* CuZn2AlTe4 (No. 121): r²SCAN and r²SCAN+rVV10 ωLO,max 320 1/cm
* Ruddlesden–Popper Sr4Cr3O10: r²SCAN+U and HSE06 ωLO,max 761 1/cm
* ScGaO3 (No. 148): r²SCAN ωLO,max 718 1/cm
* Li3RuO4 (No. 13): r²SCAN and HSE06 ωLO,max 778 1/cm
* Cs3CdI5 (No. 62): r²SCAN and r²SCAN+rVV10 ωLO,max 170 1/cm
* MnBO3 (No. 15): r²SCAN+U and HSE06 ωLO,max 1378 1/cm
* Ag2HgGeTe3S (No. 8): r²SCAN and r²SCAN+rVV10 ωLO,max 375 1/cm
* CaBiGaB2O7 (No. 35): r²SCAN ωLO,max 1213 1/cm
* CoSbS (cobalt antimony sulfide) (No. 61): r²SCAN ωLO,max 356 1/cm
* ordered BaSe0.5S0.5 (No. 141): r²SCAN and r²SCAN+rVV10 ωLO,max 239 1/cm
* AgCrTeO6 (No. 9): r²SCAN and HSE06 ωLO,max 725 1/cm
* PbSb2O6-type strontium metaantimonate: r²SCAN ωLO,max 693 1/cm